formula  space group  theory  states at the Fermi level [per eV per atom]
tetragonal Ga1 Mn5 V4  P4/mmm  r2SCAN  0.35
cubic Mo1 N8 Ti7  Fm-3m  r2SCAN  0.40